First-principles data

At the r2SCAN+D4 level, FHS [I-4, tetragonal] shows a total spin moment of 0.00 μB per formula unit.
According to DFT-r2SCAN, As4BaCo4La [P4/mmm, tetragonal] has a magnetic moment per formula unit of 0.00 μB.
At the DFT-r2SCAN level, As2EuSr [P63/mmc, hexagonal] shows a magnetic moment per formula unit of 0.00 μB.
According to r2SCAN+rVV10, CsFeTe3Zn [Ama2, orthorhombic] has a magnetic moment of 0.00 μB/formula unit.
At the r2SCAN+U level, CaFeO6Tc2 [P42/nmc, tetragonal] shows a total magnetic moment of 0.00 μB/formula unit.
At the DFT-r2SCAN level, GeLi6Mg2S6 [R-3, rhombohedral] shows a magnetic moment of 0.00 μB per formula unit.
At the DFT-r2SCAN level, Al3CuGa2Mo2 [P-4m2, tetragonal] shows a net magnetic moment per formula unit of 0.00 μB.
At the DFT-r2SCAN level, Ag48In15P [P-6m2, hexagonal] shows a total spin moment of 0.00 μB/formula unit.
According to r2SCAN+U, Fe2MoO6 [P63/mmc, hexagonal] has a total magnetic moment of 0.00 μB/formula unit.
According to DFT-r2SCAN, inverse Heusler CoFe2Ga has a total spin moment of 6.42 μB/formula unit.
According to vdW-DF3-opt2, Br6Ca2Zn [P-31m, trigonal] has a net magnetic moment of 0.00 μB per formula unit.
At the DFT-r2SCAN level, full-Heusler MnRu2Sn shows a net magnetic moment per formula unit of 0.00 μB.
At the DFT-r2SCAN level, Tl2AgNpS4 [P2/m] shows a net moment of 0.00 μB per formula unit.
According to DFT-r2SCAN, KBaScPoO6 [R-3m] has a total spin moment per formula unit of 0.00 μB.
At the DFT-r2SCAN level, Ni2InPb2Bi4 [Pmn21] shows a magnetic moment of 0.00 μB/formula unit.
At the r2SCAN+rVV10 level, Na2UI6 [R-3] shows a net magnetic moment of 0.00 μB/formula unit.
At the r2SCANh level, O48OsTe11W4 [P-1, triclinic] (remark: the magnetic order is undecided) shows a total magnetic moment per formula unit of 2.00 μB.
At the DFT-PBE level, Na2PtH6 [Fm-3m] shows a magnetic moment per formula unit of 0.00 μB.
According to DFT-r2SCAN, VCu2Zn [Pmma] has a magnetic moment of 0.00 μB/formula unit.
At the DFT (LDA) level, Mn5Ni4Pt3 [Pm, monoclinic] (remark: not the ground state; doubtful) shows a total magnetic moment of 9.32 μB per formula unit.
According to DFT-r2SCAN, Ag5Cr3O12 [P-3m1, trigonal] has a total spin moment per formula unit of 0.00 μB.
According to DFT-r2SCAN, CdCoFeO4 [Imma, orthorhombic] has a net moment of 0.00 μB per formula unit.
According to DFT-r2SCAN, Ga4Ir2Mn [I41/a, tetragonal] has a magnetic moment of 0.00 μB/formula unit.
According to DFT-PBEsol, Ge3In3Li2 [P63cm, hexagonal] has a total spin moment of 0.00 μB/formula unit.